crystal, space group, functional, result
Ba2CuAu6Sn, "C2/m, #12", r²SCAN, Cu NQCC (absolute value) 18.3 MHz; highest pure quadrupole resonance frequency of copper 9.21 MHz; electric field gradient Vzz at Sn 6.14 ×10²¹ V/m²; quadrupole asymmetry parameter for tin 0.23
ScZrTa2C4, "I4/mmm, #139", r²SCAN, Zr NQCC (absolute value) 1.37 MHz; highest pure quadrupole resonance frequency of zirconium 0.411 MHz; electric field gradient Vzz at Ta -10.8 ×10²¹ V/m²; quadrupole asymmetry parameter for tantalum 0.00; Ta NQCC (absolute value) 827 MHz; highest pure quadrupole resonance frequency of tantalum 177 MHz
CsPuSF2, "Cmcm, #63", r²SCAN, S NQCC (absolute value) 3.05 MHz; highest pure quadrupole resonance frequency of sulfur 1.53 MHz; electric field gradient Vzz at F 2.50 ×10²¹ V/m²; quadrupole asymmetry parameter for fluorine 0.05
ordered Mg0.5Zn0.5Zr, "P4mm, #99", r²SCAN, Zn NQCC (absolute value) 2.11 MHz; highest pure quadrupole resonance frequency of zinc 0.632 MHz
HfZrCu, "Cmcm, #63", r²SCAN, Zr NQCC (absolute value) 3.54 MHz; highest pure quadrupole resonance frequency of zirconium 0.967 MHz; electric field gradient Vzz at Cu -3.63 ×10²¹ V/m²; quadrupole asymmetry parameter for copper 0.00; Cu NQCC (absolute value) 19.3 MHz; highest pure quadrupole resonance frequency of copper 9.66 MHz
Ca2ScGaS5, "Cmc21, #36", r²SCAN, Ga NQCC (absolute value) 21.3 MHz; highest pure quadrupole resonance frequency of gallium 11.8 MHz
HgNiO2, "R-3m, #166", r²SCAN+U, O NQCC (absolute value) 7.55 MHz; highest pure quadrupole resonance frequency of oxygen 2.26 MHz
ScNi2Cu, "I4/mmm, #139", r²SCAN, Ni NQCC (absolute value) 16.5 MHz; highest pure quadrupole resonance frequency of nickel 8.27 MHz; electric field gradient Vzz at Cu -5.18 ×10²¹ V/m²; quadrupole asymmetry parameter for copper 0.00; Cu NQCC (absolute value) 27.6 MHz; highest pure quadrupole resonance frequency of copper 13.8 MHz
HgGaBr, "P3m1, #156", r²SCAN+rVV10, Br NQCC (absolute value) 47.0 MHz; highest pure quadrupole resonance frequency of bromine 23.5 MHz
SrNi2Fe(PO4)3, Imma, r²SCAN+U, Ni NQCC (absolute value) 1.94 MHz; highest pure quadrupole resonance frequency of nickel 0.972 MHz; electric field gradient Vzz at Fe 7.45 ×10²¹ V/m²; quadrupole asymmetry parameter for iron 0.53
Ba3GdLuS6, "R-3c, #167", r²SCAN+rVV10, Gd NQCC (absolute value) 551 MHz; highest pure quadrupole resonance frequency of gadolinium 275 MHz; electric field gradient Vzz at Lu -5.94 ×10²¹ V/m²; quadrupole asymmetry parameter for lutetium 0.00; Lu NQCC (absolute value) 501 MHz; highest pure quadrupole resonance frequency of lutetium 107 MHz
CoInPaS3, "Cmcm, #63", r²SCAN, In NQCC (absolute value) 30.7 MHz; highest pure quadrupole resonance frequency of indium 5.05 MHz